Q: What does DFT-r2SCAN give for In₅BAs₄Sb₂ [No. 156]?
A: The conventional cell volume is 340.2 Å³ and the number of formula units Z is 1.

Task: estimate the revPBE+D3 result for SrTa2O6 [Pnma].
Answer: conventional cell volume (Z = 4) 477.7 Å³

Task: estimate the r²SCAN+rVV10 result for BaPd [Cmcm].
Answer: conventional cell volume 238.2 Å³ and number of atoms in the cell 8

Task: estimate the r²SCAN+rVV10 result for Sn₄OSe₃ [No. 31].
Answer: conventional cell volume (Z = 2) 435.8 Å³ and volume per atom 27.24 Å³